DFT results

| Crystal | System | Theory | Remark | Result |
|---|---|---|---|---|
| amorphous In2O3 | In vacancy | HSE06 | this method failed its lab check; a learned potential made the glass; often metastable | standard deviation over sites of the transition level above valence band (-1/-2) 0.29 eV |
| non-crystalline Hf33.33O66.67 | Pb replacing Hf (PbHf) | HSE06 | this method failed its lab check; a learned potential made the glass | standard deviation over sites of the transition level above valence band (+1/0) 0.16 eV; standard deviation over sites of the transition level above valence band (0/-1) 0.24 eV; standard deviation over sites of the transition level above valence band (-1/-2) 0.31 eV; standard deviation over sites of the transition level above valence band (0/-2) 0.23 eV |
| amorphous InGaZnO₄ | As_Ga defect | HSE06 | this method failed its lab check; a learned potential made the glass; often metastable | standard deviation over sites of the transition level above valence band (+2/+1) 0.30 eV |
| non-crystalline Al40O60 | Eu replacing Al (EuAl) | HSE06 | this method failed its lab check; a learned potential made the glass | standard deviation over sites of the transition level above valence band (0/-1) 0.22 eV |
| non-crystalline Si36.36N18.18O45.45 | interstitial Cl atom (Cl_i) | HSE06 | this method failed its lab check in oxides; a learned potential made the glass; HSE06 spreads holes too much in silica | standard deviation over sites of the transition level above valence band (+1/0) 0.36 eV; standard deviation over sites of the transition level above valence band (0/-1) 0.36 eV |
| non-crystalline La40O60 | W replacing La (WLa) | HSE06 | this method failed its lab check; a learned potential made the glass | standard deviation over sites of the transition level above valence band (+3/+2) 0.19 eV; standard deviation over sites of the transition level above valence band (+2/+1) 0.22 eV; standard deviation over sites of the transition level above valence band (+1/0) 0.09 eV; standard deviation over sites of the transition level above valence band (0/-1) 0.17 eV; standard deviation over sites of the transition level above valence band (+3/+1) 0.14 eV |
| non-crystalline Ga40O60 | La replacing Ga (LaGa) | HSE06 | this method failed its lab check; a learned potential made the glass; the carrier often lies away from the defect | standard deviation over sites of the transition level above valence band (+1/0) 0.24 eV |
| non-crystalline Hf16.67Si16.67O66.67 | interstitial Ni atom (Ni_i) | HSE06 | this method failed its lab check; a learned potential made the glass | standard deviation over sites of the transition level above valence band (+2/+1) 0.40 eV; standard deviation over sites of the transition level above valence band (+1/0) 0.41 eV |
| non-crystalline Al25Hf12.5O62.5 | Zr replacing Hf (ZrHf) | HSE06 | this method failed its lab check; a learned potential made the glass; the carrier often lies away from the defect | standard deviation over sites of the transition level above valence band (+1/0) 0.25 eV |
| amorphous SnO2 | Sn vacancy | HSE06 | this method failed its lab check; a learned potential made the glass | standard deviation over sites of the transition level above valence band (-3/-4) 0.46 eV |
| non-crystalline Y40O60 | Ga replacing Y (GaY) | HSE06 | this method failed its lab check; a learned potential made the glass | standard deviation over sites of the transition level above valence band (0/-1) 0.33 eV; standard deviation over sites of the transition level above valence band (-1/-2) 0.39 eV; standard deviation over sites of the transition level above valence band (0/-2) 0.28 eV |
| non-crystalline Sr20Ti20O60 | electrons trapped by the film itself | HSE06 | this method failed its lab check; a learned potential made the glass; often metastable | standard deviation over sites of the transition level above valence band (-1/-2) 0.16 eV |
| amorphous La2Si2O7 | Sr on La's site | HSE06 | this method failed its lab check; a learned potential made the glass | standard deviation over sites of the transition level above valence band (0/-1) 0.17 eV |
| non-crystalline Si40N40O20 | As replacing Si (AsSi) | HSE06 | this method failed its lab check in oxides; a learned potential made the glass | standard deviation over sites of the transition level above valence band (+1/0) 0.88 eV; standard deviation over sites of the transition level above valence band (0/-1) 0.57 eV; standard deviation over sites of the transition level above valence band (+1/-1) 0.69 eV |